Simulation summary

1. Tl2AlF5 in Cmcm: r2SCAN meta-GGA energy above the convex hull 12 meV per atom, cohesive energy per atom 4.44 eV atom⁻¹, mass density 6.06 g cm⁻³, formation enthalpy with spin-orbit coupling -2.870 eV atom⁻¹
2. ZnO(10-10) contacted by Ti2AlC: r2SCAN meta-GGA interface energy E_int -3.11 J m-2
3. InTeS in P21/c, (001) surface, outermost layer InTeS, subsurface InTeS: r2SCAN+rVV10 perpendicular relaxation of the outermost tellurium atoms away from the slab's central plane 0.39 Å, perpendicular relaxation of the outermost sulfur atoms away from the slab's central plane 0.30 Å, perpendicular relaxation of the outermost indium atoms away from the slab's central plane -0.48 Å
4. CaTlSeCl in R3m: r2SCAN meta-GGA me* 1.15 m_e